Computed values

amorphous In69Ga21Al10 oxide; r²SCAN+rVV10 (remark: a learned potential made the glass); harmonic phonon specific heat at 100 K: 0.177 J/(g K); harmonic phonon specific heat at 150 K: 0.256 J/(g K); harmonic phonon specific heat at 200 K: 0.318 J/(g K); harmonic phonon specific heat at 250 K: 0.364 J/(g K); harmonic phonon specific heat at room temperature: 0.398 J/(g K); harmonic phonon specific heat at 400 K: 0.440 J/(g K)
HfCuKS3 in #63, (010) surface plane; HSE06, as a correction to r²SCAN+rVV10 (remark: about 2.1 eV more on a face of like energy); surface HSE06 ionization potential: 2.72 eV; EA (HSE06, most stable surface): 1.11 eV
α-chromium(III) oxyhydroxide in #160; HSE06; calculated Eg: 4.63 eV [observed: CrO(OH) (phase not stated): optical gap 3.0 eV (n-type inner layer of passive film on Cr, pH 8.5 buffer, photocurrent spectroscopy)]
Ga3Mn5 in #65; r²SCAN+DMFT at 600 K with a fixed double counting; minimum of the magnetic-ion character at the VBM and at the CBM (DMFT, 0 if gapless or if the gap is set by a wide band): 0.00 %; mean persistent Mn moment (DMFT): 2.89 μ_B
CsCl-type MnNi, +0.8% uniaxial strain along [110]; r2SCAN; magnetic moment: 2.42 μB/atom
ZnYPO in #166; DD-RSH-CAM with spin-orbit coupling; calculated Eg: 2.27 eV
MgY6S8 in #225; r2SCAN; ε2^inter(0.5 eV): 1.4; ε2^inter(0.75 eV): 0.66; ε2^inter(1 eV): 0.37; ε2^inter(1.25 eV): 0.48; ε2^inter(1.5 eV): 2.2; ε2^inter(2 eV): 1.7
C6H10Cl4N2Pt in P21/c; r²SCAN+rVV10; number of electrons in occupied 2p states per C atom: 2.9; barycentre of the filled part of the C 2p band referenced to the valence band edge Ev: -4.41 eV; number of electrons in occupied 3p states per Cl atom: 5.4; barycentre of the filled part of the Cl 3p band referenced to the valence band edge Ev: -1.26 eV
Lu2CaO4 in #63; r2SCAN; √⟨u_a²⟩ of Ca at 298 K: 0.075 angstrom; square root of the b-axis mean-square displacement of Ca at 298 K: 0.077 angstrom; r.m.s. amplitude of thermal vibration of Ca along the c-axis at T = 298 K: 0.110 angstrom; √⟨u_a²⟩ of Lu at 298 K: 0.063 angstrom; square root of the b-axis mean-square displacement of Lu at 298 K: 0.062 angstrom; r.m.s. amplitude of thermal vibration of Lu along the c-axis at T = 298 K: 0.067 angstrom
C8H12O2 in #14; r²SCAN+rVV10; number of electrons in occupied 2p states per C atom: 2.8; barycentre of the filled part of the C 2p band referenced to the valence band edge Ev: -4.84 eV; number of electrons in occupied 1s states per H atom: 0.7; barycentre of the filled part of the H 1s band referenced to the valence band edge Ev: -5.24 eV; number of electrons in occupied 2p states per O atom: 4.4; barycentre of the filled part of the O 2p band referenced to the valence band edge Ev: -3.55 eV
MgSF in #12; PBEsol; softest optical mode frequency at q = 0 (negative if unstable): 102.0 1/cm
Zn4Pt in #87; r2SCAN; bare Drude plasma energy: 6.70 eV; minimum principal-axis bare plasma energy ħω_p,min: 6.47 eV; lowest plasmon frequency: 15.19 eV; plasmonic figure of merit −ε′/ε″ at 633 nm: 0.70; percentage of solar radiation absorbed by an opaque slab: 30 %; visible transmittance T_vis at a film thickness of 10 nm: 23 %